Calculations on Ag2Cu2GaInSc2 (space group P-4m2, No. 115) (superlattice period 1 + 1) with DFT-PBEsol yield a formation energy from the elements of -0.33 eV atom⁻¹.
Calculations on Bi3Pb (space group P-3m1, No. 164) with r²SCAN+rVV10 yield a formation energy from the elements of 0.01 eV atom⁻¹.